Simulation summary

With LDA, we obtain for LaCuP in P6̄m2, #187 a volume of the conventional unit cell of 56.76 Å³ and a number of formula units Z of 1.

Calculations on In2Sn2BiSb in P-4m2 with PBEsol yield a cell volume V (Z = 1) of 191.3 Å³.